We ran r2SCAN meta-GGA on KNa5Be8O11 (space group P-1) and found that its shortest Be–O bond length is 1.53 angstrom, its shortest Na–O bond length is 2.28 angstrom and its shortest K–O bond length is 2.70 angstrom.
We ran r2SCAN meta-GGA on orthorhombic Zr2MoGe6 (space group C222) and found that its per-atom electron population of the occupied Ge(4p) states is 2.6 and its normalized first moment of the occupied Ge 4p projected density of states about EF is -3.58 eV.
When BaGa(BO3)F2 (space group P63/m) is calculated with r2SCAN meta-GGA, the enthalpy of formation is -3.06 eV atom⁻¹.
When CsSc5S8 (space group C2/m) is calculated with r2SCAN meta-GGA, the cell volume per atom is 23.1 A^3/atom.
We ran r2SCAN+rVV10 with HSE06 band edges on a film of tetragonal AlInP2(112) [zincblende (110)] on rhombohedral MoS2(0001) and found that its barrier height for holes going from AlInP2 to MoS2 is -0.07 eV and its barrier height for electrons going from MoS2 to AlInP2 is 0.71 eV.
We ran r2SCAN meta-GGA on Gd3AlO (space group Pm-3m) and found that its per-atom electron population of the occupied O(2p) states is 4.8 and its normalized first moment of the occupied O 2p projected density of states about EF is -6.33 eV.
We ran r2SCAN meta-GGA on tetragonal La3ScIn4 (space group P4/mmm) and found that its net magnetization is 0.00 μ_B/atom.
We ran PET-MAD-S 1.6 (machine-learned potential) on K4SeTe (space group P4/mmm) and found that its frequency of the lowest Γ-point optical mode (negative values denote imaginary frequencies) is 63.79 1/cm, its lattice thermal conductivity at 300 K, averaged over x, y and z is 1.843 W/(m·K), its κL (⊥ c, 300 K) is 1.951 W/(m·K), its c-axis lattice thermal conductivity at 300 K is 1.629 W/(m·K) and its directionally averaged lattice thermal conductivity at 300 K without isotope scattering is 1.857 W/(m·K).
When tetragonal La2Cu4GaGe3 (space group P-4m2) is calculated with r2SCAN meta-GGA, the bulk modulus is 101 GPa.
We ran r2SCAN meta-GGA on hexagonal Ta2Cr3Ge (space group P63/mmc) (remark: metallic, and in good metals electrons carry most of the heat) and found that its bulk-to-shear modulus ratio is 1.80, its compressional wave velocity is 6.03 km s⁻¹, its transverse wave speed cT is 3.41 km s⁻¹, its Debye-averaged speed of sound is 3.79 km s⁻¹, its Debye temperature TD is 470 K and its κL,min is 1.2 W/(m·K).
We ran r2SCAN meta-GGA on trigonal ScIr2O6 (space group P-31m) and found that its antiferromagnetic ordering temperature is 214 K, its T_ord (mean field) is 511 K, its Curie–Weiss θ is 395 K, its spin-wave bandwidth is 459 meV, its spin-wave velocity vsw (maximum) is 16 km s⁻¹ and its spin-wave velocity along the slowest direction is 11 km s⁻¹.
When rhombohedral MgSiB (space group R3m) is calculated with r2SCAN meta-GGA, the plasma energy ħω_p is 6.43 eV, the Fermi-surface rms average of vF is 11.3 ×10⁵ m/s, the resistivity–mean free path product (ρλ) is 13.6 ×10⁻¹⁶ Ω m², the smallest intraband plasma frequency is 5.81 eV, the maximum Drude plasma frequency is 7.51 eV and the resistivity–mean free path product along the best axis is 10.2 ×10⁻¹⁶ Ω m².
When trigonal CdInPuBr6 (space group P-31c) is calculated with r2SCAN+U, the cell volume per atom is 36.6 A^3/atom.
We ran PET-MAD-S 1.6 (machine-learned potential) on a neutral vacant C site (VC) (next to 5 Hf and 1 Zr) in tetragonal ordered Hf0.75Zr0.25C (space group P4/mmm) (32-atom supercell, referenced to the pure elements) and found that its E_f is 1.45 eV.
When trigonal CaPbTeO6 (space group P312) is calculated with r2SCAN meta-GGA, the density-of-states mass of conduction electrons is 0.43 mₑ, the 300 K effective density of conduction-band states NC is 7.2e+18 per cm³, the energy distance from the lowest conduction band to the next is 2.78 eV, the effective mass of holes is 6.3 mₑ, the effective hole mass for density of states calculations is 8.9 mₑ and the hole effective density of states (Nv) at 300 K is 6.7e+20 per cm³.
When orthorhombic NbMo2In9 (space group Fmmm) is calculated with GGA-PBEsol, the density of states within about 0.4 eV of the Fermi energy is 0.447 states/eV per atom, the spin polarization around the Fermi energy is 17.21 %, the GH is 48.16 GPa, the aggregate Young's modulus Y (VRH) is 125.7 GPa, the highest zone-center phonon frequency of the computed cell is 191.9 1/cm and the highest spin magnetic moment among all atomic sites is 0.753 Bohr magnetons.
When monoclinic VMn3P4 (space group Pm) is calculated with r2SCAN meta-GGA, the shear modulus of elasticity is 95 GPa and the Young's modulus (Y) is 171 GPa.
We ran r2SCAN meta-GGA on triclinic Sr2La2MgRuO8(012) (space group P-1) (outermost layer 2.5 O (out of 4 O), subsurface Sr2La2MgRuO4) and found that its vacuum work function is 4.43 eV.
We ran r2SCAN + SOC on orthorhombic Rb2MnTiS4 (space group Fddd) and found that its orbital contribution to the Mn magnetic moment with spins oriented along the a axis is 0.000 Bohr magnetons, its orbital contribution to the Ti magnetic moment with spins oriented along the a axis is -0.004 Bohr magnetons, its Mn orbital moment for magnetization along the b axis is 0.002 Bohr magnetons and its Ti orbital moment for magnetization along the b axis is 0.000 Bohr magnetons.
When tetragonal Ti3ReRh2 (space group P4/mmm) is calculated with r2SCAN meta-GGA, the Im ε_inter at ħω = 3 eV is 22 and the Im ε_inter at ħω = 5 eV is 14.
When a vacant S site (VS) in monoclinic Pt2SnS6 (space group C2/m) (Wyckoff 4i, x = 0.33, y = 0, z = 0.9, growth conditions giving the defect its lowest formation energy) is calculated with r2SCAN+rVV10 with HSE06 band edges (remark: further charges may be stable), the formation energy (EF = Eg/2) is 2.07 eV.
When C9H18N2O4 (space group P21) is calculated with r2SCAN+rVV10, the electron effective mass m* is 4.70 mₑ.
When triclinic C13H20BNO2 (space group P-1) is calculated with r2SCAN+rVV10 shifted to the HSE06 gap, the n (λ = 589 nm, E at 49° to a) is 1.59, the refractive index at 589 nm in a direction 6° from the b axis is 1.73 and the refractive index n for 589 nm light polarised at 46° to the c axis is 1.76.
We ran r2SCAN meta-GGA on tetragonal Cu2NiSn (space group P4/mmm) and found that its lattice constant a is 3.702 angstrom, its unit cell dimension c is 3.923 angstrom, its calculated density is 9.406 g/cc, its average distance from each atom to its closest neighbor is 2.617 angstrom, its min. Ni–1NN distance is 2.617 angstrom and its distance from nickel to the furthest atom in its first coordination sphere is 2.697 angstrom.
We ran r2SCAN meta-GGA on hexagonal LaPdAu4 (space group P-6m2) and found that its Drude plasma frequency is 4.7 eV, its rms Fermi velocity is 0.62 ×10⁶ m/s, its Allen–Dynes logarithmically averaged phonon energy is 4.6 meV, its α²F(ω)/ω-weighted RMS phonon energy is 7.1 meV, its electron-phonon coupling constant λ times mean square phonon energy is 32 meV² and its phonon energy at which the cumulative electron-phonon coupling λ(ω) reaches half its total is 4.5 meV.
We ran r2SCAN+rVV10 on triclinic C12H12O3SeW (space group P-1) and found that its enthalpy of formation is -0.18 eV atom⁻¹.
When orthorhombic TlTiVO5 (space group Pnma) is calculated with r2SCAN+U, the enthalpy of formation is -2.45 eV atom⁻¹.
We ran r2SCAN+U on CeU4O10 (space group R-3m) and found that its shortest U–O bond length is 2.23 angstrom and its shortest Ce–O bond length is 2.42 angstrom.
When MnFeF4 (space group P21/c) is calculated with r2SCAN+U shifted to the HSE06 gap, the long-wavelength index of refraction is 1.53, the ε∞ is 2.34, the n at 589 nm is 1.54, the double refraction at long wavelengths is 0.011, the Δn at 589 nm is 0.011 and the Abbe number is 57.
When CoAuS2 (space group P2/c) is calculated with r2SCAN meta-GGA, the 44 component of the elastic stiffness tensor in Voigt notation is 56.4 GPa, the 55 component of the elastic stiffness tensor in Voigt notation is 32.6 GPa, the 66 component of the elastic stiffness tensor in Voigt notation is 40.3 GPa, the 15 component of the elastic stiffness tensor in Voigt notation is 18.9 GPa, the 25 component of the elastic stiffness tensor in Voigt notation is 5.5 GPa and the 35 component of the elastic stiffness tensor in Voigt notation is -10.1 GPa.
When trigonal La6Ag2Zn (space group P-3m1) is calculated with r2SCAN meta-GGA, the per-atom electron population of the occupied Zn(3d) states is 10 and the normalized first moment of the occupied Zn 3d projected density of states about EF is -7.15 eV.
When a vacant O site (VO) in orthorhombic Y3ScO6 (space group Cmc21) (8b position, fractional coordinates 0.16, 0.01, 0.27) is calculated with r2SCAN with HSE06 band edges, the transition level ε(2+/+) measured from the VBM is 3.46 eV, the transition level ε(2+/+) measured down from the CBM is 1.93 eV, the transition level ε(+/0) measured from the VBM is 4.29 eV, the transition level ε(+/0) measured down from the CBM is 1.10 eV, the transition level ε(0/-) measured from the VBM is 4.82 eV and the transition level ε(0/-) measured down from the CBM is 0.57 eV.